Simulation summary

| Formula | Space group | Case | Method | Longest Te–X distance (X = first-shell neighbor) [Å] | εzz (z normal to the (001) plane) [%] |
|---|---|---|---|---|---|
| Ag3NbS2TeSe | Cm | +1% biaxial strain in the (001) plane | DFT (r2SCAN) | 2.765 | -0.404 |